r²SCAN+U gives Sr3LaMn2W2O12 (space group P21) a distance to the next valence band of its spin of 0.68 eV.
r²SCAN+rVV10 gives BaYMnTe4 (barium yttrium manganese telluride) (space group No. 11) a distance to the next valence band of its spin of 0.01 eV.
r²SCAN gives Ba2CuSi2O7 (space group No. 113) a distance to the next valence band of its spin of 0.00 eV.
r²SCAN+U gives Ca2TaVO6 (calcium tantalum vanadium oxide) (space group No. 2) a distance to the next valence band of its spin of 0.01 eV.